Calculated properties

## Ba2BiSbO6 [C2/m], interstitial H
r2SCAN with HSE06 band edges results
transition level above valence band (+1/-1): 2.38 eV
transition level below conduction band (+1/-1): 0.43 eV

## LiTiF5 [C2/c], interstitial Li
hybrid DFT (HSE06) results
remark: further charges may be stable
transition level above valence band (+1/0): 5.46 eV
transition level below conduction band (+1/0): 0.91 eV

## monoclinic HfO2 [P21/c], Ca on Hf's site next to Ti on Hf's site
hybrid DFT (HSE06) results
remark: the host may rearrange around Ca_Hf–Ti_Hf(0)
transition level above valence band (0/-2): 1.27 eV
transition level below conduction band (0/-2): 4.42 eV

## β-gallium(III) oxide [C2/m], vacancy-S pair (VGa–SO)
PBE0 results
remark: S_O–v_Ga can rearrange into a lower defect
transition level above valence band (0/-1): 3.33 eV
transition level above valence band (-1/-3): 3.44 eV

## Hf$_2$CuLaN$_4$ [Cmcm], antisite Hf on the La sublattice (HfLa)
r2SCAN with HSE06 band edges results
remark: further charges may be stable
transition level above valence band (+1/0): 1.00 eV
transition level below conduction band (+1/0): 0.00 eV

## aluminum nitride, S-Mg pair (SN–MgAl)
DFT (r2SCAN) results
transition level above valence band (+1/0): -0.13 eV

## Sr2TeF2 [I4/mmm], Sr vacancy
r2SCAN with HSE06 band edges results
remark: further charges may be stable
transition level above valence band (-1/-2): 0.82 eV
transition level below conduction band (-1/-2): 2.30 eV

## AlInCu$_2$Te$_4$ [I$\bar{4}$], substitutional Sn impurity at the In site (SnIn)
DD-RSH-CAM results
transition level above valence band (+1/0): 1.01 eV
transition level below conduction band (+1/0): 0.90 eV
transition level above valence band (0/-1): 1.37 eV
transition level below conduction band (0/-1): 0.54 eV

## AgCaP [P$\bar{6}$2m], substitutional Li impurity at the Ca site (LiCa)
hybrid DFT (HSE06) results
transition level above valence band (0/-1): 0.02 eV
transition level below conduction band (0/-1): 0.13 eV

## antimony phosphate [P2$_1$/m], vacancy on the O sublattice (VO), Wyck. 4f, x/a = 0.18, y/b = 0.57, z/c = 0.23
DD-RSH-CAM results
remark: further charges may be stable
transition level above valence band (+2/0): 3.23 eV
transition level below conduction band (+2/0): 3.64 eV

## ZnBaAsF [P4/nmm], substitutional La impurity at the Ba site (LaBa)
r2SCAN with HSE06 band edges results
transition level above valence band (+1/0): 0.99 eV
transition level below conduction band (+1/0): 0.01 eV

## sodium orthoplumbate [P$\bar{1}$], antisite Pb on the Na sublattice (PbNa), Wyckoff position 2i (0.24, 0.98, 0.57)
r2SCAN with HSE06 band edges results
remark: further charges may be stable
transition level above valence band (+3/+2): 0.75 eV
transition level below conduction band (+3/+2): 2.06 eV
transition level above valence band (+2/+1): 0.94 eV
transition level below conduction band (+2/+1): 1.88 eV
transition level above valence band (+1/0): 2.71 eV
transition level below conduction band (+1/0): 0.11 eV

## amorphous La2O3, interstitial Cl, mean over sites
DFT (r2SCAN) results
remark: the same calculation in HSE06 failed its lab check; a learned potential made the glass
transition level above valence band (0/-1): 0.27 eV

## SrNb2O6 [P21/c], F on O's site, site 4e at 0.25 0.14 0.37
r2SCAN with HSE06 band edges results
remark: further charges may be stable
transition level above valence band (+1/0): 4.08 eV

## rock-salt BaSe [Fm-3m], Se vacancy
r2SCAN+rVV10 with HSE06 band edges results
remark: further charges may be stable
transition level above valence band (+2/+1): 1.44 eV
transition level below conduction band (+2/+1): 1.37 eV
transition level above valence band (+1/0): 2.71 eV
transition level below conduction band (+1/0): 0.10 eV

## BaP$_8$ [P$\bar{1}$], vacancy on the P sublattice (VP), Wyckoff position 2i (0.1, 0.38, 0.67)
r2SCAN with HSE06 band edges results
remark: further charges may be stable
transition level above valence band (+1/0): 0.45 eV
transition level below conduction band (+1/0): 0.99 eV
transition level above valence band (0/-1): 0.62 eV
transition level below conduction band (0/-1): 0.83 eV